Computed values

We ran r2SCAN+rVV10 on Rb2CuTaS4 (Fddd) and found that its shear modulus G is 10.9 GPa, its E is 28.4 GPa, its ν is 0.30, its density ρ is 4.11 g cm⁻³, its hydrostatic bulk modulus is 21.1 GPa and its elastic anisotropy index Aᵁ is 2.7.

In experiments on SrSnO3 (orthorhombic, Pnma), the density is 6.56 g/cm³ (powder, X-ray density). When SrSnO3 (P21/c) is calculated with DFT-r2SCAN, the shear modulus G is 62.4 GPa, the E is 160 GPa, the ν is 0.28, the density ρ is 6.05 g cm⁻³, the hydrostatic bulk modulus is 121 GPa and the elastic anisotropy index Aᵁ is 0.30.

We ran DFT-r2SCAN on the platinum silver germanide Pt2AgGe4 (C2/m) and found that its shear modulus G is 18.9 GPa, its E is 53.5 GPa, its ν is 0.41, its density ρ is 10.1 g cm⁻³, its hydrostatic bulk modulus is 101 GPa and its elastic anisotropy index Aᵁ is 2.8.

We ran DFT-r2SCAN on the yttrium tantalum carbide YTaC2 (R-3m) and found that its shear modulus G is 165 GPa, its E is 397 GPa, its ν is 0.20, its density ρ is 9.27 g cm⁻³, its hydrostatic bulk modulus is 221 GPa and its elastic anisotropy index Aᵁ is 0.06.

We ran DFT-r2SCAN on HfCrRuGa (F-43m) and found that its shear modulus G is 95.3 GPa, its E is 241 GPa, its ν is 0.27, its density ρ is 10.9 g cm⁻³, its hydrostatic bulk modulus is 171 GPa and its elastic anisotropy index Aᵁ is 0.35.

We ran r2SCAN+rVV10 on C4H6CdClN3O3S (P-1) and found that its shear modulus G is 14.2 GPa, its E is 36.6 GPa, its ν is 0.29, its density ρ is 2.69 g cm⁻³, its hydrostatic bulk modulus is 26.8 GPa and its elastic anisotropy index Aᵁ is 1.8.

When the zirconium palladium nitride Zr4Pd2N (Fd-3m) is calculated with DFT-r2SCAN, the shear modulus G is 61.1 GPa, the E is 163 GPa, the ν is 0.33, the density ρ is 8.08 g cm⁻³, the hydrostatic bulk modulus is 164 GPa and the elastic anisotropy index Aᵁ is 0.07.

We ran r2SCAN+rVV10 on Li2Ga7 (Cm) and found that its shear modulus G is 45 GPa and its E is 107 GPa.